1. wurtzite indium nitride in P6<sub>3</sub>mc: MACE-MPA-0 (machine-learned potential) conventional cell volume (Z = 2) 64.68 Å³
2. cubic Y<sub>2</sub>FeS<sub>4</sub> in Fd-3m: r2SCAN+rVV10 conventional cell volume 1312 Å³, number of atoms in the cell 56
3. tetragonal bromine (Br) in I4/mmm: r2SCAN+D3(BJ) conventional cell volume (2 atoms) 57.19 Å³
4. K2GeBr3Cl2I in Cm: PET-OMat-S (machine-learned potential) conventional cell volume 610.6 Å³, number of formula units Z 2, volume per atom 33.92 Å³